{"compound": "FS2SbSr", "space_group": "P-1, no. 2", "system": "point defect Cl_S, 2i Wyckoff site with reduced coordinates (0.22, 0.96, 0.19)", "method": "r2SCAN+rVV10 with HSE06 band edges", "remark": "further charges may be stable", "trap level E_t − E_v (+/-) [eV]": 1.92}
{"compound": "AsNa3Sb2Sr3", "space_group": "P-62m, no. 189", "system": "under 1.5 GPa pressure", "method": "WC", "cell volume per atom [A^3/atom]": 28.5}
{"compound": "AsPSnSr2", "space_group": "P21/m, no. 11", "method": "r2SCAN+SOC", "VB spin splitting [meV]": 0.00, "valence-band linear Rashba/Dresselhaus spin-splitting coefficient [eV Å]": 0.00, "spin splitting Δ_CB [meV]": 0.00, "SOC-induced spin-splitting parameter α (conduction band) [eV Å]": 0.00}
{"compound": "Rb2ScTbTe4", "space_group": "P2/m, no. 10", "system": "point defect Vac_Tb", "method": "HSE", "remark": "4f levels left out", "trap level E_t − E_v (-/3-) [eV]": 0.87, "trap depth E_c − E_t (-/3-) [eV]": 0.84}
{"compound": "ordered crystalline GaInO4Zn", "system": "nitrogen hopping between interstitial positions, +3 charge state", "method": "RPA+ on r2SCAN's orbitals", "remark": "this method missed its lab check", "migration energy barrier in the [0 1 0] direction [eV]": 0.90}
{"compound": "Li2Hg2In", "space_group": "P4/mbm", "method": "r²SCAN", "N_5d(E_F) of Hg in states/(eV·Hg atom)": 0.012, "N_5s(E_F) of In in states/(eV·In atom)": 0.10, "N_5p(E_F) of In in states/(eV·In atom)": 0.51}
{"compound": "N4Nb3Ta", "space_group": "Cm, no. 8", "method": "SCAN", "remark": "doubtful: it includes the strain energy of another functional's geometry", "energy difference ΔE with respect to the Pmm2 ordered configuration [meV/atom]": -0.720}
{"compound": "N2OSiTi", "space_group": "Cc, no. 9", "method": "GGA-PBEsol", "cell volume per atom [A^3/atom]": 14.1}